crystal & space group & method & dNN(H–O) [angstrom] & dNN(H–N) [angstrom] & dNN(C–H) [angstrom] & dNN(C–N) [angstrom] & nearest-neighbour spacing d(C–C) [angstrom] & dNN(C–Cl) [angstrom] \\
\hline
triclinic C17H13ClN2O & P-1, triclinic & r2SCAN+rVV10 & 0.99 & 1.01 & 1.08 & 1.29 & 1.37 & 1.74 \\